BeAl₂SiN₄ in #121 was studied in r²SCAN, where its isochoric molar heat capacity at 50 K equals 2.4 J/(mol K), its isochoric molar heat capacity at 100 K equals 17.6 J/(mol K), its isochoric molar heat capacity at 200 K equals 68.0 J/(mol K), its isochoric molar heat capacity at 298 K equals 111.2 J/(mol K), its isochoric molar heat capacity at 600 K equals 168.8 J/(mol K) and its isochoric molar heat capacity at 1000 K equals 187.2 J/(mol K).
Within r²SCAN, Ba₆PtRu₂O₁₂Cl₂ in #164 is found to have an isochoric molar heat capacity at 50 K of 152 J/(mol K), an isochoric molar heat capacity at 100 K of 281 J/(mol K), an isochoric molar heat capacity at 200 K of 416 J/(mol K), an isochoric molar heat capacity at 298 K of 481 J/(mol K), an isochoric molar heat capacity at 600 K of 545 J/(mol K) and an isochoric molar heat capacity at 1000 K of 564 J/(mol K).
Within r2SCAN+rVV10, CsCu3S2 in P-3m1 is found to have an isochoric molar heat capacity at 50 K of 64.2 J/(mol K), an isochoric molar heat capacity at 100 K of 97.8 J/(mol K), an isochoric molar heat capacity at 200 K of 127.2 J/(mol K), an isochoric molar heat capacity at 298 K of 138.0 J/(mol K), an isochoric molar heat capacity at 600 K of 146.4 J/(mol K) and an isochoric molar heat capacity at 1000 K of 148.8 J/(mol K).
Within r²SCAN, Nb₂GaC MAX phase is found to have an isochoric molar heat capacity at 50 K of 16.4 J/(mol K), an isochoric molar heat capacity at 100 K of 44.4 J/(mol K), an isochoric molar heat capacity at 200 K of 70.4 J/(mol K), an isochoric molar heat capacity at 298 K of 82.4 J/(mol K), an isochoric molar heat capacity at 600 K of 94.4 J/(mol K) and an isochoric molar heat capacity at 1000 K of 97.6 J/(mol K).
Within r2SCAN+rVV10, Cs₂SnSe₃ in #12 is found to have an isochoric molar heat capacity at 50 K of 90.6 J/(mol K), an isochoric molar heat capacity at 100 K of 122.4 J/(mol K), an isochoric molar heat capacity at 200 K of 141.0 J/(mol K), an isochoric molar heat capacity at 298 K of 145.2 J/(mol K), an isochoric molar heat capacity at 600 K of 148.8 J/(mol K) and an isochoric molar heat capacity at 1000 K of 149.4 J/(mol K).
FeSb2F8 in P-1 was studied in r2SCAN+U+rVV10, where its isochoric molar heat capacity at 50 K equals 62 J/(mol K), its isochoric molar heat capacity at 100 K equals 133 J/(mol K), its isochoric molar heat capacity at 200 K equals 209 J/(mol K), its isochoric molar heat capacity at 298 K equals 239 J/(mol K), its isochoric molar heat capacity at 600 K equals 264 J/(mol K) and its isochoric molar heat capacity at 1000 K equals 271 J/(mol K).
C6H4N10S2Zn in C2/c was studied in r2SCAN+rVV10, where its isochoric molar heat capacity at 50 K equals 76 J/(mol K), its isochoric molar heat capacity at 100 K equals 145 J/(mol K), its isochoric molar heat capacity at 200 K equals 223 J/(mol K), its isochoric molar heat capacity at 298 K equals 285 J/(mol K), its isochoric molar heat capacity at 600 K equals 414 J/(mol K) and its isochoric molar heat capacity at 1000 K equals 488 J/(mol K).
Within r²SCAN, SrPdCd₂ in #63 is found to have an isochoric molar heat capacity at 50 K of 56.0 J/(mol K), an isochoric molar heat capacity at 100 K of 84.4 J/(mol K), an isochoric molar heat capacity at 200 K of 95.6 J/(mol K), an isochoric molar heat capacity at 298 K of 98.0 J/(mol K), an isochoric molar heat capacity at 600 K of 99.2 J/(mol K) and an isochoric molar heat capacity at 1000 K of 99.6 J/(mol K).